## Ti-Nb-Mn-Al compound Ti₃NbMn₆Al₂ (P3m1), double counting: fixed, bands: pbesol, kelvin: 600
PBEsol+DMFT at 600 K with a fixed double counting, paramagnetic results
energy gap from paramagnetic DMFT: 0.0 eV
DMFT mass enhancement 1/Z: 2.04
DMFT electronic specific heat coefficient per formula unit: 60.9 mJ/(mol K²)
largest persistent on-site moment along one axis in the paramagnetic DMFT solution: 1.04 μ_B
maximum DMFT instantaneous local moment √⟨m_z²⟩: 2.33 μ_B